First-principles data

Q: What does r2SCAN+rVV10 give for In2GeS (space group I-42d)?
A: The mean Bader charge (In) is 0.78 e, the mean Bader charge (Ge) is -0.56 e and the mean Bader charge (S) is -1.00 e.

Task: estimate the r2SCAN+U result for Ba3CuSb2O9 (space group Cc).
Answer: nearest neighbours (Sb–O) 1.93 Å, nearest neighbours (Cu–O) 1.97 Å and nearest neighbours (Ba–O) 2.65 Å

Task: estimate the r2SCAN+rVV10 result for the (110) surface of Ag2BeSnSe4 (space group I-4) (ending in AgBeSe2 over Se and, on the other side, ending in Se over AgSn).
Answer: mean surface energy 0.61 J/m² and mean tensile surface stress averaged over directions 0.6 N/m

Q: What does DFT-HSE06 give for Sr2Ca(BO3)2 (space group C2/c)?
A: The calculated band gap is 6.32 eV.